Computed values

compound  symmetry  case  theory  Os isomer shift relative to a ¹⁸⁹Ir source [mm/s]
Na3Cd2OsO6 (sodium cadmium osmium oxide)  C2/m  189Os Mössbauer spectroscopy  r2SCAN  -0.14
Cs3OsF7 (cesium osmium fluoride)  P4/mbm  189Os Mössbauer spectroscopy  r2SCAN  1.47
OsBr2Cl8  C2/m  189Os Mössbauer spectrum  r2SCAN+rVV10  0.12
YbOs2P2 (ytterbium osmium phosphide)  I4/mmm  189Os Mössbauer spectroscopy  r2SCAN  0.73